DFT results

[DFT-PBE] Ni3CdN (Pm-3m): cell volume V (Z = 1) = 57.97 Å³
[r2SCAN+U] Li2MnCl4 (Fd-3m): unit cell volume = 1160 Å³, number of formula units Z = 8, volume per atom = 20.71 Å³
[DFT-r2SCAN] Hf6Ti5N12 (R-3m): unit cell volume (hexagonal axes, Z = 3) = 779.7 Å³
[vdW-DF3-opt2] ordered Hf0.5Zr0.5O2 (Pc): unit-cell volume (12 atoms) = 134.6 Å³, volume per atom = 11.21 Å³
[rev-vdW-DF2] Hf3Te2 (I4/mmm): volume of the unit cell (Z = 2) = 253.1 Å³
[r2SCAN+D3(BJ)] MgVPO2F8 (Cm): cell volume = 346.0 Å³, number of formula units Z = 2
[r2SCAN+rVV10] CsCd5Cl11 (C2/m): unit cell volume (34 atoms) = 933.3 Å³, volume per atom = 27.45 Å³
[DFT-PBEsol] SiZrCN (R3m): cell volume V (hexagonal axes, 12 atoms) = 121.3 Å³
[rVV10] C5H9NO3S (P1): cell volume (19 atoms) = 172.9 Å³
[DFT-PBEsol] AuBeAs (P6_3mc): unit cell volume (6 atoms) = 101.7 Å³, volume per atom = 16.95 Å³
[DFT-r2SCAN] Ca4Ir2Pt2C3N (Fmmm): unit cell volume = 834.1 Å³, number of formula units Z = 4
[DFT-HSE06] ZrTa3Pt2Ge4 (Cm): unit-cell volume = 334.4 Å³, number of formula units Z = 2
[DFT-PBEsol] ZrSiCSn (Pmm2): volume of the conventional unit cell (4 atoms) = 72.33 Å³
[r2SCAN+rVV10] Rh2SbTe (P-6m2): unit-cell volume (4 atoms) = 77.32 Å³
[r2SCAN+rVV10] BSBr (P212121): cell volume (12 atoms) = 280.9 Å³
[PET-OMat-S (machine-learned potential)] Co2Pt3Ni3 (Cm): conventional cell volume = 206.8 Å³, number of atoms in the cell = 16